{"formula": "Y3Ni2", "sg": "No. 65", "xc": "r2SCAN", "volume of the conventional unit cell (Z = 2) [Å³]": 228.9}
{"formula": "Hf3PbO", "sg": "No. 63", "xc": "r2SCAN", "volume of the conventional unit cell [Å³]": 361.3, "number of atoms in the cell": 20}
{"formula": "InMnGaF6", "sg": "No. 149", "xc": "PBEsol0", "volume of the conventional unit cell (Z = 1) [Å³]": 147.1}
{"formula": "Pb6Sn4Se3STe6", "sg": "No. 5", "xc": "LDA", "volume of the conventional unit cell [Å³]": 1168, "number of formula units Z": 2}
{"formula": "SCl3F3", "sg": "No. 82", "xc": "r²SCAN+D4", "volume of the conventional unit cell [Å³]": 1202, "number of atoms in the cell": 56}
{"formula": "In2AlP2As", "sg": "No. 156", "xc": "PET-MAD-S 1.6 (machine-learned potential)", "volume of the conventional unit cell (6 atoms) [Å³]": 148.6, "volume per atom [Å³]": 24.76}
{"formula": "ordered Al0.75Ga0.25N", "sg": "No. 38", "xc": "MACE-MPA-0 (machine-learned potential)", "volume of the conventional unit cell [Å³]": 181.9, "number of atoms in the cell": 16, "volume per atom [Å³]": 11.37}
{"formula": "CaTiH6", "sg": "No. 166", "xc": "PET-MAD-S 1.6 (machine-learned potential)", "volume of the conventional unit cell (hexagonal axes) [Å³]": 230.3, "number of formula units Z": 3}
{"formula": "Sc2InGaO6", "sg": "P-6m2", "xc": "PBE", "volume of the conventional unit cell (10 atoms) [Å³]": 123.0}
{"formula": "Sn6As2Te3", "sg": "R-3m", "xc": "rev-vdW-DF2", "volume of the conventional unit cell (hexagonal axes) [Å³]": 965.6, "number of atoms in the cell": 33, "volume per atom [Å³]": 29.26}
{"formula": "TlSnVBr6", "sg": "P312", "xc": "r²SCAN+U+rVV10", "volume of the conventional unit cell [Å³]": 298.1, "number of formula units Z": 1}
{"formula": "Lu3Rh4Ge4", "sg": "No. 71", "xc": "r2SCAN", "volume of the conventional unit cell [Å³]": 379.7, "number of formula units Z": 2}
{"formula": "NO2ClF2", "sg": "No. 2", "xc": "r²SCAN+D4", "volume of the conventional unit cell (12 atoms) [Å³]": 194.9}
{"formula": "MgHfZn2", "sg": "No. 123", "xc": "r2SCAN", "volume of the conventional unit cell (4 atoms) [Å³]": 69.12}
{"formula": "Zr2Ta3Ge4", "sg": "No. 14", "xc": "PET-OMAD-S (machine-learned potential)", "volume of the conventional unit cell [Å³]": 307.0, "number of atoms in the cell": 18}
{"formula": "Ra2SnO4", "sg": "No. 139", "xc": "HSE06", "volume of the conventional unit cell (14 atoms) [Å³]": 242.3}